Computed values

When rhombohedral cobalt monoxide (R-3m) (at 300 K) is calculated with r2SCAN+U, the phonon frequency at which cumulative κ_lat reaches 50% of the total is 113 cm-1 and the phonon frequency at which cumulative κ_lat reaches 90% of the total is 265 cm-1.

When tetragonal BaAu4Al4 (P4_2/nmc) is calculated with r2SCAN meta-GGA, the average volume per atom is 20 Å^3/atom.

When a film of Sr(001) on Nb2C(01−12) is calculated with r2SCAN+rVV10, the interface separation energy is 1.45 J m-2, the work of adhesion (lesser of the work of separation and twice the metal surface energy) is 0.837 J m-2, the Young–Dupré contact angle is 0 degrees and the equilibrium interfacial distance d0 is 2.30 Å.

When MgAs4 (P41212) (at 300 K) is calculated with r2SCAN meta-GGA, the κph is 3.0 W m⁻¹ K⁻¹, the isotopically pure lattice thermal conductivity is 3.0 W m⁻¹ K⁻¹, the κph with boundary scattering for 100 nm grains is 2.0 W m⁻¹ K⁻¹, the lattice thermal diffusivity αL is 1.8 mm²/s, the ρc_v is 1.65 MJ/(m³ K) and the Cv-weighted anharmonic phonon linewidth as % of frequency is 1.3.